Simulation summary

Q: What does HISS give for Y2In2Se [C2/m]?
A: The DOS near EF (about ±0.4 eV) is 0.185 states/eV per atom.

Task: estimate the vdW-DF result for Au1 Cu1 Ni1 Sr1 [#6] (1/1 SL) (remark: doubtful: the average over energy may be far from the value at the Fermi level itself, and can even change the other way).
Answer: DOS near EF (about ±0.4 eV) 0.540 states/eV per atom

Task: estimate the DFT-PBEsol result for Si1 Ta1 Ti1 [#129].
Answer: DOS near EF (about ±0.4 eV) 0.571 states/eV per atom and highest zone-center phonon frequency of the computed cell 389.2 cm^-1

Task: estimate the DFT-HSE06 result for Ru6In5P [Immm].
Answer: DOS near EF (about ±0.4 eV) 0.444 states/eV per atom

Task: estimate the DFT-HSE06 result for the neutral La self-interstitial (La_i) in Ir1 La1 Sr1 [#156] (27-atom supercell).
Answer: DOS near EF (about ±0.4 eV) 0.524 states/eV per atom

Q: What does DFT-r2SCAN give for a Hf atom occupying a Cr lattice site (Hf_Cr) in cubic Laves phase NbCr2 (6.25% Hf substitution)?
A: The DOS near EF (about ±0.4 eV) is 0.894 states/eV per atom.

Task: estimate the r2SCAN+rVV10 result for a neutral C interstitial in HfMn4Ga [F-43m] (24-atom cell) (remark: doubtful).
Answer: DOS near EF (about ±0.4 eV) 0.904 states/eV per atom, spin polarization P close to the Fermi level -0.73 %, total spin moment per cell 24.52 μB and largest single-site spin moment (m_max) 2.843 μB

Q: What does vdW-DF3-opt1 give for an Y atom occupying a Sc lattice site (Y_Sc) in Ge2 Nb1 Sc2 Ti1 [#115] (substitution level 1/8)?
A: The DOS near EF (about ±0.4 eV) is 0.785 states/eV per atom.

Task: estimate the DFT-HSE06 result for SrCd6Ag4 [P-6m2].
Answer: DOS near EF (about ±0.4 eV) 0.367 states/eV per atom

Q: What does DFT-PBEsol give for As4 Cd1 Hg1 [#22]?
A: The DOS near EF (about ±0.4 eV) is 0.129 states/eV per atom.

Q: What does optPBE-vdW give for Pt4 Se8 Ta1 Te2 [#156]?
A: The DOS near EF (about ±0.4 eV) is 0.348 states/eV per atom.

Task: estimate the DFT-HSE06 result for B2 ruthenium aluminide.
Answer: DOS near EF (about ±0.4 eV) 0.607 states/eV per atom

Q: What does revTPSS give for zinc-blende indium bismuthide?
A: The DOS near EF (about ±0.4 eV) is 0.122 states/eV per atom.

Task: estimate the rMS-RPBEl result for Hf2 S2 Se1 Te3 Zr1 [#8].
Answer: DOS near EF (about ±0.4 eV) 0.187 states/eV per atom

Q: What does vdW-DF-C09 give for B4 Mn1 W1 [#71]?
A: The DOS near EF (about ±0.4 eV) is 0.498 states/eV per atom, the spin polarization P close to the Fermi level is 13.28 % and the largest single-site spin moment (m_max) is 2.741 μB.

Task: estimate the DFT (LDA) result for La1 Li3 Nb4 O12 [#204].
Answer: DOS near EF (about ±0.4 eV) 0.193 states/eV per atom

Task: estimate the MS-PBEl result for Ca3 Ga2 Pb6 Sr1 [#160] (remark: doubtful).
Answer: DOS near EF (about ±0.4 eV) 0.501 states/eV per atom

Task: estimate the r2SCAN+D4 result for MgCdB4 [Cm].
Answer: DOS near EF (about ±0.4 eV) 0.203 states/eV per atom

Q: What does DFT-PBEsol give for Cr1 Mg5 Ni2 O8 [#123]?
A: The DOS near EF (about ±0.4 eV) is 0.214 states/eV per atom, the spin polarization P close to the Fermi level is -40.01 % and the largest single-site spin moment (m_max) is 2.796 μB.

Task: estimate the DFT-r2SCAN result for an Au atom occupying an Ag lattice site (Au_Ag) (next to 3 In and 6 Sr) in Ag1 In1 Sr1 [#157] (substitution level 1/9).
Answer: DOS near EF (about ±0.4 eV) 0.551 states/eV per atom

Task: estimate the DFT-HSE06 result for In substituting for Ir (4-fold site) in La2Ir3AgSb4 [P-4m2] (1 in 12).
Answer: DOS near EF (about ±0.4 eV) 0.311 states/eV per atom

Task: estimate the DFT-PBEsol result for an Ag atom occupying a Mg lattice site (Ag_Mg) (site 3 of 4) in Mg4 Pd5 Sn6 [#8] (substitution level 1/12).
Answer: DOS near EF (about ±0.4 eV) 0.396 states/eV per atom

Task: estimate the mBEEF result for a neutral Ta-on-Nb antisite (Ta_Nb) in Mo6 Nb1 Ta1 [#123] (32-atom supercell).
Answer: DOS near EF (about ±0.4 eV) 0.513 states/eV per atom

Q: What does DFT-HSE06 give for Br6 Ir1 Mn1 [#148]?
A: The DOS near EF (about ±0.4 eV) is 0.261 states/eV per atom, the spin polarization P close to the Fermi level is -31.04 % and the largest single-site spin moment (m_max) is 4.662 μB.